{"formula": "Cs2Rb2I3Br", "sg": "Cm", "xc": "r2SCAN meta-GGA", "volume of the unit cell [Å³]": 833.6, "number of formula units Z": 2}